Computed values

DFT (LDA) gives MnP-type molybdenum monoarsenide ((001)-plane biaxial strain: -2%) a calculated bandgap of 0.00 eV.
DFT-HSE06 predicts that Cd3TeS2 (space group Fdd2, No. 43) has a calculated bandgap of 1.67 eV.
DFT (LDA) predicts that a 2D form of TaNbCSe2 (2L, parallel orientation, Se eclipsing Se) has a calculated bandgap of 0.00 eV.
DFT-HSE06 gives La2Pd5P2 (lanthanum palladium phosphide) (space group P4/mmm, No. 123) a calculated bandgap of 0.00 eV.
DFT-HSE06 gives KSrReH9 (space group Pnma) a calculated bandgap of 0.00 eV.
DFT (LDA) gives intermetallic V7Mo2 (space group C2/m, No. 12) (external pressure of 2 GPa) a calculated bandgap of 0.00 eV.
DFT-HSE06 predicts that C12H16Cl2N2O (space group P-1) has a calculated bandgap of 3.36 eV.
DFT-HSE06 predicts that Ag2CrTe4 (space group Imma) has a calculated bandgap of 0.00 eV.
HSE06@PBE gives Mg3ZnSn2Si2O12 (space group P1, No. 1) a calculated bandgap of 4.20 eV.
DFT-HSE06 gives C34H18O2 (space group C2, No. 5) a calculated bandgap of 2.45 eV.
DFT-HSE06 gives Tl2Tb2HfSe6 (thallium terbium hafnium selenide) (space group C2/m, No. 12) (remark: 4f levels left out) a calculated bandgap of 1.68 eV.
rVV10 gives chalcopyrite CuBSe2 (space group I-42d, No. 122) ((001)-plane biaxial strain: +1.5%) a calculated bandgap of 1.35 eV.
DFT-HSE06 predicts that NaSi2O4(OH)·H2O (space group Fdd2, No. 43) has a calculated bandgap of 6.98 eV.
DFT-HSE06 gives In2Ga5PSb6 (space group R3m, No. 160) (uniaxial [0001] strain of +3.6%, laterally clamped) a calculated bandgap of 0.00 eV.
r²SCAN+rVV10 predicts that Rb3PaPu2S6 (space group C2/m) has a calculated bandgap of 0.00 eV.
SCAN+rVV10 predicts that Sn2Pt2S4TeSe3 (space group Cm, No. 8) has a calculated bandgap of 0.81 eV.
PBEsol+DMFT predicts that intermetallic Mg2Zr2Mn (space group I4/mmm, No. 139) (uniaxial [110] strain of -3%, laterally clamped) has a calculated bandgap of 0.00 eV.
GW (G0W0 from HSE06) gives cubic double perovskite strontium aluminum niobate a calculated bandgap of 5.36 eV.
DFT-HSE06 gives CsIn(SO4)2 (space group P-3) a calculated bandgap of 6.27 eV.
GW (G0W0 from PBEsol) gives CdZn2Se2S (space group Cc, No. 9) a calculated bandgap of 1.97 eV.
DFT-HSE06 predicts that Cu2B2Se3S (space group C2, No. 5) has a calculated bandgap of 2.36 eV.
DFT-HSE06 gives Cs2(O2)Br (space group C2/m, No. 12) a calculated bandgap of 2.74 eV.
DFT-HSE06 gives As16S17 (space group P1, No. 1) a calculated bandgap of 2.71 eV.
DFT-r2SCAN predicts that Ca2CuGa3Al4 (space group P-4m2) has a calculated bandgap of 0.00 eV.